Simulation summary

Formula, Symmetry, Case, Theory, Remark, Formation energy [eV]
Cs2SiH6, Fm-3m, "neutral V_{Cs}, 36-atom supercell, elemental reference states", vdW-DF, doubtful: it includes the strain energy of another functional's geometry, 4.1
BaSnS2, P2_1/c, "neutral V_{Ba}, Ba-rich regime", r²SCAN+rVV10, -, 6.3
Au3Ag2In4, P3m1, "neutral In_{Au} (next to 4 Ag and 4 In), 36-atom supercell, elemental reference states", DFT-LDA, doubtful: it includes the strain energy of another functional's geometry, 0.2
Sc2ZrAl5, I4/mmm, "neutral Zr interstitial, 32-atom cell, from the pure elements", DFT-LDA, doubtful: it includes the strain energy of another functional's geometry, 1.7
Ba2ZnAl7, P-4m2, "neutral Al vacancy (site 1 of 5), 40-atom cell, from the pure elements", DFT (r2SCAN), -, 1.5
ordered Hf0.75Ti0.25Se2, P-3m1, "neutral Ti_{i}, 36-atom supercell, elemental reference states", BEEF-vdW, doubtful: it includes the strain energy of another functional's geometry, -0.5
tellurium(IV) oxide, Fdd2, "neutral V_{Te}, Te-rich regime", DFT (r2SCAN), -, 5.1
Zr3Nb2MoN6, P-6m2, "neutral Mo_{Zr} (site 2 of 2), 48-atom supercell, elemental reference states", SG4, doubtful: it includes the strain energy of another functional's geometry, 2.5
La2Pt3AuSi4, P-4m2, "neutral Pt-on-Si antisite (site 1 of 3), 30-atom cell, from the pure elements", DFT (r2SCAN), -, 1.2
silver metaniobate, C2/m, "neutral V_{O}, O-rich regime", DFT (r2SCAN), -, 3.7
WSe2, P63/mmc, "neutral Se vacancy, Se-rich", HSE06+D3, -, 3.4
ordered Hf0.6Zr0.4Se1.2Te0.8, P3m1, "neutral V_{Se} (site 1 of 6), 45-atom supercell, elemental reference states", OFR2, doubtful: it includes the strain energy of another functional's geometry, 3.7